Within r2SCAN+rVV10, CaKRbCl4 (space group I4mm) is found to have a convex hull distance ΔE_hull of 48 meV per atom, a cohesive energy Ec of 3.81 eV/atom and a density of 2.28 g/cm³.
Cu2NaK3H6 (space group P-3m1) was studied in r²SCAN, where its convex hull distance ΔE_hull equals 52 meV per atom, its cohesive energy Ec equals 2.30 eV/atom and its density equals 2.17 g/cm³.
Within r2SCAN+U, NpRb2Br6 (space group P4/mnc) is found to have a convex hull distance ΔE_hull of 0.0 meV per atom and a density of 4.39 g/cm³.
Within r2SCAN+rVV10, ScKP2S6 (space group Fdd2) is found to have a convex hull distance ΔE_hull of 0.0 meV per atom, a cohesive energy Ec of 4.11 eV/atom and a density of 2.06 g/cm³.
InCuBaF7 (space group C2/c) was studied in r²SCAN, where its convex hull distance ΔE_hull equals 9 meV per atom, its cohesive energy Ec equals 4.41 eV/atom and its density equals 5.23 g/cm³.
Within r2SCAN+rVV10, CdCs2O2 (space group C2/m) is found to have a convex hull distance ΔE_hull of 37 meV per atom, a cohesive energy Ec of 2.98 eV/atom and a density of 5.19 g/cm³.
InGdSe2 (space group R-3m) was studied in r2SCAN+rVV10, where its convex hull distance ΔE_hull equals 53 meV per atom, its cohesive energy Ec equals 4.55 eV/atom and its density equals 6.25 g/cm³.
Within r2SCAN+U, Mo2YF11 (space group Ibam) is found to have a convex hull distance ΔE_hull of 6 meV per atom and a density of 4.20 g/cm³.